When CdSiGeO5 (C2/c) is calculated with PBEsol, the cell volume V is 339.0 Å³, the number of atoms in the cell is 32 and the volume per atom is 10.59 Å³.
When TaV5C6 (C2/m) is calculated with r2SCAN, the unit cell volume is 224.2 Å³, the number of atoms in the cell is 24 and the volume per atom is 9.340 Å³.
We ran rigid-ion Morse (force field) on MgTiO3 (I4/mcm) and found that its unit cell volume is 211.9 Å³ and its number of formula units Z is 4.
We ran r2SCAN on VNiAs (Pnma) and found that its cell volume is 158.8 Å³ and its number of atoms in the cell is 12.
We ran PBE on YSc4Si3 (P-31m) and found that its unit cell volume (Z = 2) is 333.8 Å³ and its volume per atom is 20.86 Å³.
When Ba2AuI2 (R-3m) is calculated with rev-vdW-DF2, the cell volume V (hexagonal axes, 15 atoms) is 673.0 Å³ and the volume per atom is 44.87 Å³.
We ran r2SCAN on Pt3RhO5 (P42/m) and found that its unit cell volume (18 atoms) is 223.7 Å³.
When PbMgZn2Te4 (P3m1) is calculated with HSE06, the unit cell volume (Z = 1) is 272.4 Å³.
We ran r2SCAN on BaN6 (P21/m) and found that its cell volume V (Z = 2) is 226.8 Å³.
We ran r2SCAN on PtCu3 (Pm-3m) and found that its conventional cell volume is 50.15 Å³ and its number of atoms in the cell is 4.
We ran HISS on Ga2GeO5 (Cmcm) and found that its conventional cell volume is 335.1 Å³, its number of formula units Z is 4 and its volume per atom is 10.47 Å³.
When PbTaS3 (Pma2) is calculated with r2SCAN+rVV10, the unit cell volume is 451.4 Å³ and the number of atoms in the cell is 20.